Computed values

GGA-PBE run on CSiTaV (R3m) finished: cell volume (hexagonal axes, Z = 3) = 156.0 Å³
r²SCAN+rVV10 run on MoNb2Se6 (C2/m) finished: cell volume = 396.4 Å³, number of formula units Z = 2, volume per atom = 22.02 Å³
PET-OMat-S (machine-learned potential) run on Nb2O5 (I4/mmm) finished: cell volume (Z = 2) = 275.8 Å³
PET-OMAD-S (machine-learned potential) run on AsIn6P5 (C222) finished: cell volume (Z = 2) = 620.6 Å³